DFT results

| Crystal | Space group | System | Functional | Remark | Result |
|---|---|---|---|---|---|
| CsNaTiO3 | Cmcm | barium dopant on a cesium site (Ba_Cs), in the growth that favours it most | r2SCAN with HSE06 band edges | further charges may be stable | defect formation energy of the +1 charge state for EF at the valence band edge -3.52 eV; defect formation energy of the 0 charge state for EF at the valence band edge 0.65 eV |
| Y2ZnSe | R-3m | - | r²SCAN | - | EFG Vzz (Se) 0.41 ×10²¹ V/m²; asymmetry parameter of the electric field gradient at Se 0.00 |
| SrCdGeSe4 | Ama2 | - | r2SCAN+rVV10 | - | energy separation between the two highest valence bands 0.08 eV |
| shandite-type Co3Sn2S2 | - | - | r²SCAN | - | ⟨q_Bader⟩(Co) 0.08 e; ⟨q_Bader⟩(Sn) 0.66 e; ⟨q_Bader⟩(S) -0.78 e |